With r2SCAN, we obtain for CuGaAlO4 in P4122 an average on-site force constant of Cu of 214 N/m, an average on-site force constant of Ga of 330 N/m, an average on-site force constant of Al of 311 N/m and an average on-site force constant of O of 251 N/m.

Calculations on trigonal ordered ZnSe0.5S0.5 in P3m1, no. 156 with r2SCAN yield an average on-site force constant of Zn of 104 N/m, an average on-site force constant of Se of 153 N/m and an average on-site force constant of S of 141 N/m.

Calculations on orthorhombic Ba2AuSe in Pmmn, no. 59 with r²SCAN+rVV10 yield an average on-site force constant of Ba of 56 N/m, an average on-site force constant of Au of 39 N/m and an average on-site force constant of Se of 54 N/m.

Calculations on MgMnIn4Se8 in R3m with r²SCAN+rVV10 yield an average on-site force constant of Mg of 88 N/m, an average on-site force constant of Mn of 72 N/m, an average on-site force constant of In of 108 N/m and an average on-site force constant of Se of 105 N/m.

With r²SCAN+U, we obtain for tetragonal CoGaTeO6 in P42nm, no. 102 an average on-site force constant of Co of 466 N/m, an average on-site force constant of Ga of 286 N/m, an average on-site force constant of Te of 703 N/m and an average on-site force constant of O of 282 N/m.

Calculations on rhombohedral Ba3Te2O9 in R-3c, no. 167 with r2SCAN yield an average on-site force constant of Ba of 82 N/m, an average on-site force constant of Te of 749 N/m and an average on-site force constant of O of 200 N/m.

Calculations on cubic ZnCr2Se4 in Fd-3m, no. 227 with r2SCAN yield an average on-site force constant of Zn of 90 N/m, an average on-site force constant of Cr of 175 N/m and an average on-site force constant of Se of 139 N/m.

With r2SCAN, we obtain for tetragonal Cu2Te2O5Cl2 in P-4, no. 81 an average on-site force constant of Cu of 200 N/m, an average on-site force constant of Te of 407 N/m, an average on-site force constant of Cl of 66 N/m and an average on-site force constant of O of 218 N/m.

Calculations on monoclinic NiCr5S8 in P2/m, no. 10 with r2SCAN yield an average on-site force constant of Ni of 73 N/m, an average on-site force constant of Cr of 169 N/m and an average on-site force constant of S of 140 N/m.

Calculations on Ba2CuO2F2 in I4/mmm with r2SCAN yield an average on-site force constant of Ba of 113 N/m, an average on-site force constant of Cu of 210 N/m, an average on-site force constant of O of 134 N/m and an average on-site force constant of F of 37 N/m.

Calculations on hexagonal SrGaSbO in P63mc, no. 186 with r2SCAN yield an average on-site force constant of Sr of 83 N/m, an average on-site force constant of Ga of 184 N/m, an average on-site force constant of Sb of 128 N/m and an average on-site force constant of O of 137 N/m.

With r²SCAN+rVV10, we obtain for rhombohedral In3TeSe3 in R-3, no. 148 an average on-site force constant of In of 98 N/m, an average on-site force constant of Te of 68 N/m and an average on-site force constant of Se of 101 N/m.